Calculated properties

Compound & Space group & Theory & Mobility of electrons at 600 K by AMSET [cm²/(V s)] & Peak power factor with electrons at 600 K by AMSET [μW/(cm K²)] & Seebeck coefficient with 10¹⁹ electrons per cm³ at 600 K by AMSET [μV/K] & Peak figure of merit with electrons at 600 K for an assumed lattice & Mobility of electrons at 600 K by AMSET along the second-best axis [cm²/(V s)] & Rate at which polar phonons scatter electrons in the pure crystal at 600 K [per ps] \\
\hline
NaLuTe2 & No. 166 & AMSET without the carriers' screening of phonons (r²SCAN's bands fitted to HSE06's, with spin-orbit coupling) & 15 & 12.9 & -415 & 0.52 & 18 & 254.3 \\